{"compound": "Rb6H4ClF", "space_group": "C2/m", "method": "HSE06", "conventional cell volume (24 atoms) [Å³]": 678.6}
{"compound": "Be2(BO3)(OH)·H2O", "space_group": "P1", "method": "r2SCAN+rVV10", "unit-cell volume (Z = 1) [Å³]": 88.88, "volume per atom [Å³]": 8.080}
{"compound": "Ti3NbN", "space_group": "Pm-3m", "method": "revTPSS", "unit cell volume [Å³]": 71.73, "number of formula units Z": 1}
{"compound": "PdSbSe", "space_group": "P213", "method": "MACE-MPA-0 (machine-learned potential)", "cell volume V [Å³]": 261.5, "number of atoms in the cell": 12}
{"compound": "BN", "space_group": "R3m", "method": "PBEsol", "conventional cell volume (hexagonal axes, 30 atoms) [Å³]": 176.2}
{"compound": "Y4GaSnN", "space_group": "Cmcm", "method": "r²SCAN", "cell volume V [Å³]": 681.5, "number of atoms in the cell": 28}
{"compound": "ScAlN2", "space_group": "P4mm", "method": "PET-OMat-S (machine-learned potential)", "cell volume [Å³]": 122.0, "number of formula units Z": 3}
{"compound": "NaNi2AlO6", "space_group": "C2/m", "method": "r2SCAN+rVV10", "conventional cell volume (Z = 2) [Å³]": 217.0}
{"compound": "LiHCO3", "space_group": "C2", "method": "r²SCAN", "unit-cell volume [Å³]": 242.4, "number of formula units Z": 4}
{"compound": "chalcopyrite copper indium telluride", "method": "SevenNet-l3i5 (machine-learned potential)", "cell volume (Z = 4) [Å³]": 499.7}
{"compound": "Sb2Se", "space_group": "P-3m1", "method": "rev-vdW-DF2", "cell volume [Å³]": 261.2, "number of formula units Z": 3}
{"compound": "Ba2IrRuIn4", "space_group": "Amm2", "method": "PBEsol", "unit cell volume [Å³]": 404.0, "number of formula units Z": 2}